At the EAM (force field) level, Al₆PtCo (P-6m2) shows a unit cell volume (8 atoms) of 134.0 Å³.
According to MACE-MPA-0 (machine-learned potential), BaCaLa2O5 (Immm) has a volume of the conventional unit cell of 314.5 Å³ and a number of formula units Z of 2.
At the r2SCAN meta-GGA level, Mg4SiS6 (Cc) shows a volume of the unit cell of 949.5 Å³ and a number of formula units Z of 4.
According to PET-OMat-S (machine-learned potential), Al₃Ni₃Si (R-3m) has a unit-cell volume (hexagonal axes, 21 atoms) of 273.1 Å³ and a volume per atom of 13.00 Å³.
At the r2SCAN meta-GGA level, high-temperature V3O5 (C2/c) shows a unit cell volume of 323.5 Å³, a number of atoms in the cell of 32 and a volume per atom of 10.11 Å³.
At the GGA-PBEsol level, PbAu₇ (Fm-3m) shows a cell volume V of 580.4 Å³ and a number of atoms in the cell of 32.
According to r²SCAN+rVV10, Hf₂As₂S₇ (Pm) has a volume of the conventional unit cell (11 atoms) of 266.3 Å³ and a volume per atom of 24.21 Å³.
At the r²SCAN+rVV10 level, AgCu₃Ba₂O₄ (C2/m) shows a volume of the conventional unit cell of 333.7 Å³ and a number of atoms in the cell of 20.
At the rev-vdW-DF2 level, BiSnSbTe₄ (R3m) shows a unit cell volume (hexagonal axes) of 682.9 Å³ and a number of formula units Z of 3.
According to r2SCAN meta-GGA, TiBe₂Ba₂O₆ (R-3m) has a volume of the conventional unit cell (hexagonal axes, Z = 3) of 412.5 Å³.
According to DFT-LDA, MoWS₃Te (P3m1) has a volume of the unit cell (6 atoms) of 111.0 Å³.
At the PET-OMAD-S (machine-learned potential) level, BeLa (Pm-3m) shows a conventional cell volume of 44.09 Å³, a number of atoms in the cell of 2 and a volume per atom of 22.04 Å³.
According to r2SCAN meta-GGA, Fe₆MnGe₆ (P6/mmm) has a conventional cell volume (13 atoms) of 176.7 Å³ and a volume per atom of 13.59 Å³.
At the GGA-PBEsol level, Mg₂SiGeN₄ (Pc) shows a unit cell volume of 179.5 Å³ and a number of atoms in the cell of 16.
According to r2SCAN meta-GGA, Sn₄PtPd (P4/mmm) has a conventional cell volume of 135.8 Å³, a number of atoms in the cell of 6 and a volume per atom of 22.64 Å³.
At the DFT-LDA level, NiCu2 (Immm) shows a unit cell volume (6 atoms) of 63.53 Å³ and a volume per atom of 10.59 Å³.